First-principles data

## Na₄Ru(NO₂)₆·H₂O in C2/c
r²SCAN results
energy above hull (E_hull): 100 meV per atom
cohesion energy: 3.98 eV/atom
crystallographic density Dx: 2.65 g/cm3

## AlAgSrF₆ in P3̄1c
r²SCAN results
mean atomic volume: 15 A^3/atom

## hexagonal MoSe₂ (0001) deposited on rhombohedral Ba₃Nb₂O₈ (0001)
r²SCAN+rVV10 with HSE06 band edges results
VBO (MoSe₂ − Ba₃Nb₂O₈): 0.349 eV
CBO (MoSe₂ − Ba₃Nb₂O₈): -4.44 eV

## InPtBa₂O₆ in Fm3̄m
r²SCAN results
B0: 154 GPa

## Rb3OI in Pm-3m
LDA results
calculated Eg: 0.5 eV

## Sn₄Au₃Ba in P4/mmm
r²SCAN results
Ba 5d contribution to N(EF) in states per eV per Ba atom: 0.35
Au 5d contribution to N(EF) in states per eV per Au atom: 0.10
Sn 5s contribution to N(EF) in states per eV per Sn atom: 0.073
Sn 5p contribution to N(EF) in states per eV per Sn atom: 0.40

## Al₂ScCNO in R3̄m, -3% uniaxial strain parallel to [112̄0]
r²SCAN results
softest optical mode frequency at q = 0 (negative if unstable): 112.9 cm-1

## Cr₃FeMn₂O₈ in R3̄m
r²SCAN+U results
E_form: -2.2 eV/atom